Formula & Symmetry & Theory & Remark & Unit cell volume (hexagonal axes, 21 atoms) [Å³] & Volume per atom [Å³] \\
\hline
AgCu$_2$Bi$_4$ & R$\bar{3}$m & r2SCAN+SOC & doubtful: it relaxed to a cell whose proportions differ from the given one's by over 8% & 524.0 & 24.95 \\